{"compound": "LiAuGa", "space_group": "F-43m", "method": "r2SCAN", "calculated density [g cm⁻³]": 8.25, "energy above the convex hull of competing phases [meV atom⁻¹]": 137, "cohesive energy [eV per atom]": 2.97, "density of states at the Fermi energy [per eV per atom]": 0.42}
{"compound": "IrBeBa2O6", "space_group": "P-3m1, No. 164", "method": "r2SCAN", "calculated density [g cm⁻³]": 6.98, "cohesive energy [eV per atom]": 5.35}
{"compound": "AuTlS", "space_group": "Imma, No. 74", "method": "r2SCAN+rVV10", "calculated density [g cm⁻³]": 8.68, "energy above the convex hull of competing phases [meV atom⁻¹]": 203, "cohesive energy [eV per atom]": 3.19, "density of states at the Fermi energy [per eV per atom]": 0.23}
{"compound": "NaSbTeSe", "space_group": "P212121", "method": "r2SCAN+rVV10", "calculated density [g cm⁻³]": 5.03, "energy above the convex hull of competing phases [meV atom⁻¹]": 18, "cohesive energy [eV per atom]": 2.91}
{"compound": "Ca2H3", "space_group": "P-3m1", "method": "r2SCAN+rVV10", "calculated density [g cm⁻³]": 1.95, "cohesive energy [eV per atom]": 2.85, "density of states at the Fermi energy [per eV per atom]": 0.175}
{"compound": "clinocervantite (SbO2)", "method": "r2SCAN+D3", "calculated density [g cm⁻³]": 6.71, "energy above the convex hull of competing phases [meV atom⁻¹]": -91, "observed": "SbO2 (phase not stated): density 6.64 g/cm³ (artificial, from specific gravity)"}
{"compound": "B8 BeTe", "method": "r2SCAN", "calculated density [g cm⁻³]": 5.84, "energy above the convex hull of competing phases [meV atom⁻¹]": 568, "cohesive energy [eV per atom]": 2.93, "density of states at the Fermi energy [per eV per atom]": 0.11, "observed": "BeTe (F-43m): cohesive energy 661 kJ/mol (heats of formation); BeTe (zincblende, F-43m): density 5.09 g/cm³ (calculated density)"}
{"compound": "Zn(OH)2", "space_group": "Pmn21", "method": "r2SCAN+rVV10", "calculated density [g cm⁻³]": 3.89, "cohesive energy [eV per atom]": 3.68, "observed": "Zn(OH)2 (orthorhombic, P212121): density 3.05 g/cm³ (298 K)"}
{"compound": "LaI", "space_group": "Fm-3m, No. 225", "method": "r2SCAN+rVV10", "calculated density [g cm⁻³]": 6.64, "cohesive energy [eV per atom]": 3.96, "density of states at the Fermi energy [per eV per atom]": 0.776}
{"compound": "rutile-type RuO2", "method": "PBEsol", "calculated density [g cm⁻³]": 7.17, "density of states at the Fermi energy [per eV per atom]": 0.57, "observed": "density 6970 kg/m³ (tetragonal, 298 K)"}
{"compound": "LaOBr", "space_group": "P4/nmm, No. 129", "method": "r2SCAN", "calculated density [g cm⁻³]": 5.95, "energy above the convex hull of competing phases [meV atom⁻¹]": -161, "cohesive energy [eV per atom]": 6.00, "observed": "density 6.11 g/cm³ (PbFCl type, X-ray density from lattice constants, X-ray diffraction)"}
{"compound": "PmHBr2", "space_group": "P6_3/mmc, No. 194", "method": "rev-vdW-DF2", "calculated density [g cm⁻³]": 5.41, "energy above the convex hull of competing phases [meV atom⁻¹]": -58}
{"compound": "CaNa2Se2", "space_group": "Pbcn, No. 60", "method": "r2SCAN+rVV10", "calculated density [g cm⁻³]": 2.88, "energy above the convex hull of competing phases [meV atom⁻¹]": 145, "cohesive energy [eV per atom]": 3.52}
{"compound": "RbSb3O4I2", "space_group": "P1, No. 1", "method": "r2SCAN", "calculated density [g cm⁻³]": 5.01, "cohesive energy [eV per atom]": 3.48}
{"compound": "BiSeCl", "space_group": "Pnma, No. 62", "method": "r2SCAN+rVV10", "calculated density [g cm⁻³]": 6.74, "energy above the convex hull of competing phases [meV atom⁻¹]": -34, "cohesive energy [eV per atom]": 3.01}
{"compound": "SnZn3Lu", "space_group": "I4mm, No. 107", "method": "PBE", "calculated density [g cm⁻³]": 8.21, "energy above the convex hull of competing phases [meV atom⁻¹]": 73, "cohesive energy [eV per atom]": 2.37, "density of states at the Fermi energy [per eV per atom]": 0.19}